Simulation summary

trigonal Ag6Sr2Zn (space group P-3m1, no. 164) by DFT-r2SCAN → volume of the unit cell 198.7 Å³, number of formula units Z 1
hexagonal CeCu2Mg (space group P63/mmc, no. 194) by DFT-r2SCAN → volume of the unit cell 157.8 Å³, number of atoms in the cell 8, volume per atom 19.73 Å³
CuAsTe (space group Pnma) by DFT-r2SCAN → volume of the unit cell 296.5 Å³, number of formula units Z 4
triclinic AsBi2PSn2Zn2 (space group P1, no. 1) by DFT-PBEsol → volume of the unit cell 226.2 Å³, number of formula units Z 1
monoclinic ordered Hf0.25Ti0.75Si (space group Pm, no. 6) by DFT-r2SCAN → volume of the unit cell 122.7 Å³, number of atoms in the cell 8
orthorhombic ordered Sc1.5In0.5TiZnN (space group Fmmm, no. 69) by DFT-r2SCAN → volume of the unit cell 643.6 Å³, number of atoms in the cell 40
marcasite-type RuSb2 by PET-OMAD-S (machine-learned potential) → volume of the unit cell 126.0 Å³, number of atoms in the cell 6, volume per atom 21.00 Å³
β-Bi2O3 by SevenNet-l3i5 (machine-learned potential) → volume of the unit cell (20 atoms) 370.0 Å³
orthorhombic Ag3Au3Mg2 (space group Immm, no. 71) by DFT-r2SCAN → volume of the unit cell (16 atoms) 280.3 Å³, volume per atom 17.52 Å³
orthorhombic Co5IrMn6 (space group Immm, no. 71) by DFT-r2SCAN → volume of the unit cell (24 atoms) 286.3 Å³
cubic ordered CdTe0.75S0.25 (space group P-43m, no. 215) by PET-OMAD-S (machine-learned potential) → volume of the unit cell 253.3 Å³, number of atoms in the cell 8, volume per atom 31.67 Å³
In4As3Sb (space group Pmm2) by GFN1-xTB (tight binding) → volume of the unit cell 237.1 Å³, number of atoms in the cell 8, volume per atom 29.64 Å³
tetragonal GaKS4Si (space group I-4, no. 82) by DFT-r2SCAN → volume of the unit cell 348.6 Å³, number of formula units Z 2, volume per atom 24.90 Å³
hexagonal CaGa3La5 (space group P63/mcm, no. 193) by DFT-r2SCAN → volume of the unit cell (Z = 2) 523.1 Å³, volume per atom 29.06 Å³
triclinic F7PtTi (space group P-1, no. 2) by r2SCAN+rVV10 → volume of the unit cell (72 atoms) 995.8 Å³
monoclinic Co2S2SeSn (space group C2/m, no. 12) by PET-OMat-S (machine-learned potential) → volume of the unit cell 416.4 Å³, number of formula units Z 4
Heusler Co2MnSb by CHGNet 0.3.0 (machine-learned potential) → volume of the unit cell (Z = 4) 217.1 Å³
Engel's salt (KMgH9C2O10) by PBE0 → volume of the unit cell 217.3 Å³, number of atoms in the cell 23
monoclinic Ge6Pb3Sn7 (space group Pm, no. 6) by DFT-PBEsol → volume of the unit cell (Z = 1) 499.7 Å³, volume per atom 31.23 Å³
monoclinic HfO2 by SevenNet-l3i5+D3(BJ) (machine-learned potential) → volume of the unit cell 137.8 Å³, number of atoms in the cell 12
cubic In (space group Pm-3m, no. 221) by PET-OMAD-S (machine-learned potential) → volume of the unit cell (1 atom) 27.40 Å³
monoclinic LaScSe3 (space group P21/m, no. 11) by MACE-MPA-0 (machine-learned potential) → volume of the unit cell 277.5 Å³, number of formula units Z 2
hexagonal AgAlS2 (space group P63/mmc, no. 194) by PET-MAD-S 1.6 (machine-learned potential) → volume of the unit cell 157.6 Å³, number of formula units Z 2, volume per atom 19.70 Å³
monoclinic Cu3GaIn2O6 (space group C2/m, no. 12) by DFT-PBEsol → volume of the unit cell (Z = 2) 305.1 Å³, volume per atom 12.71 Å³